Compound  Space group  Theory  Remark  Result
tetragonal Ir2NbTiSr  I-4m2  DFT-r2SCAN  -  convex hull distance ΔE_hull 26 meV atom⁻¹; energy of cohesion 6.05 eV atom⁻¹; N(E_F) 0.63 per eV per atom; unrenormalized Sommerfeld coefficient γ_0 7.40 mJ/(mol K²); calculated density 9.81 g cm⁻³; formation energy per atom including spin-orbit coupling -0.618 eV atom⁻¹
Li3MgHg2  P-3m1  DFT-r2SCAN  -  convex hull distance ΔE_hull 0.0 meV atom⁻¹; energy of cohesion 1.56 eV atom⁻¹; N(E_F) 0.29 per eV per atom; unrenormalized Sommerfeld coefficient γ_0 4.08 mJ/(mol K²); calculated density 6.78 g cm⁻³; formation energy per atom including spin-orbit coupling -0.370 eV atom⁻¹
Be3RuTi4  Im-3m  PET-OMAD-S (machine-learned potential)  -  average linear CTE at room temperature 8.703 ppm/K; macroscopic Grüneisen parameter at room temperature 1.415; constant-pressure heat capacity at room temperature 168.80 J/(mol K); 298.15 K entropy 174.48 J/(mol K)
B30Co38Ni32 glass  -  DFT-r2SCAN  a learned potential made the glass  vibrational entropy at room temperature 2.80 k_B per atom; phonon zero-point energy 54.4 meV atom⁻¹
rhombohedral Rh3MgSi7  R-3c  DFT-r2SCAN  -  convex hull distance ΔE_hull 41 meV atom⁻¹; energy of cohesion 5.09 eV atom⁻¹; N(E_F) 0.24 per eV per atom; unrenormalized Sommerfeld coefficient γ_0 6.3 mJ/(mol K²); calculated density 5.46 g cm⁻³
orthorhombic Al3Au2Sr3  Cmcm  DFT-r2SCAN  -  convex hull distance ΔE_hull 39 meV atom⁻¹; energy of cohesion 3.42 eV atom⁻¹; N(E_F) 0.61 per eV per atom; unrenormalized Sommerfeld coefficient γ_0 11.44 mJ/(mol K²); calculated density 5.72 g cm⁻³; formation energy per atom including spin-orbit coupling -0.561 eV atom⁻¹
tetragonal Cu2NiCo  I-4m2  PBEsol+DMFT  -  Sommerfeld coefficient 72.80 mJ/(mol K²)
monoclinic Al7Pt4Ca3  C2/m  DFT-r2SCAN  -  convex hull distance ΔE_hull 48 meV atom⁻¹; energy of cohesion 4.79 eV atom⁻¹; N(E_F) 0.36 per eV per atom; unrenormalized Sommerfeld coefficient γ_0 11.8 mJ/(mol K²); calculated density 7.00 g cm⁻³; formation energy per atom including spin-orbit coupling -0.916 eV atom⁻¹
trigonal Mo7Bi8Se14S12  P3  r²SCAN+rVV10, harmonic  -  high-to-low edge ratio of the lowest-lying vibrational band gap at the r2SCAN level (1 if no gap opens) 1.1; ZPVE (r²SCAN) 36.1 meV atom⁻¹; phonon entropy at 298 K calculated with r2SCAN 1394 J/(mol K)
cubic SnCuPdMg  F-43m  DFT-r2SCAN  -  convex hull distance ΔE_hull 66 meV atom⁻¹; energy of cohesion 3.60 eV atom⁻¹; N(E_F) 0.23 per eV per atom; unrenormalized Sommerfeld coefficient γ_0 2.20 mJ/(mol K²); calculated density 7.96 g cm⁻³; formation energy per atom including spin-orbit coupling -0.359 eV atom⁻¹
tetragonal UEuLiF8  I-4  r²SCAN+U  -  convex hull distance ΔE_hull 46 meV atom⁻¹; N(E_F) 0.93 per eV per atom; unrenormalized Sommerfeld coefficient γ_0 24.2 mJ/(mol K²); calculated density 5.82 g cm⁻³; DOS at the Fermi level (SOC included) 0.95 per eV per atom
amorphous Zr0.48Si0.26Hf0.17La0.09O1.955  -  r²SCAN+rVV10  a learned potential made the glass  vibrational entropy at room temperature 2.20 k_B per atom; phonon zero-point energy 76.2 meV atom⁻¹